Simulation summary

| Crystal | Space group | Theory | Remark | Result |
|---|---|---|---|---|
| trigonal Pb5SnS6 | P-31m | LDA | - | cell volume V 296.0 Å³; number of formula units Z 1 |
| RhIrP | F-43m | r²SCAN | - | cell volume V 168.7 Å³; number of atoms in the cell 12; volume per atom 14.06 Å³ |
| LaPrNiN2 | Pnma | r²SCAN | - | cell volume V (Z = 4) 335.2 Å³ |
| trigonal MnO2 | P-31m | r²SCAN+U | - | cell volume V (Z = 3) 81.36 Å³ |
| tetragonal Sn7MgO8 | I4mm | PBE+D3(BJ) | - | cell volume V 557.7 Å³; number of atoms in the cell 32 |
| tetragonal Nb2HfYGe2 | P4mm | HSE | - | cell volume V 117.4 Å³; number of formula units Z 1 |
| CsCl-type PdMn | - | GGA-PBEsol | not the ground state | cell volume V 28.99 Å³; number of formula units Z 1 |
| orthorhombic Hf2KN3 | Cmcm | r²SCAN | - | cell volume V (24 atoms) 375.1 Å³ |
| trigonal Sn2K3GeSb3 | P3m1 | r²SCAN+rVV10 | - | cell volume V 311.5 Å³; number of atoms in the cell 9 |
| hexagonal Zr2Hf3Sc | P-62m | r²SCAN+SOC | - | cell volume V (6 atoms) 137.3 Å³; volume per atom 22.89 Å³ |
| monoclinic ZrS2 | P21/c | GFN1-xTB (tight binding) | - | cell volume V 253.1 Å³; number of atoms in the cell 12; volume per atom 21.10 Å³ |
| (NO)(PF6) | R3 | r²SCAN+rVV10 | - | cell volume V (hexagonal axes, Z = 3) 313.5 Å³ |
| trigonal MoYBr6 | P321 | r²SCAN+D4 | - | cell volume V 481.1 Å³; number of atoms in the cell 16 |
| NbCoPb | F-43m | r²SCAN | - | cell volume V 217.9 Å³; number of formula units Z 4 |
| hexagonal VLiI3 | P63/mmc | B3LYP | not the ground state | cell volume V (Z = 2) 401.3 Å³ |
| trigonal MoNbCN | P3m1 | GGA-PBEsol | - | cell volume V 42.00 Å³; number of atoms in the cell 4 |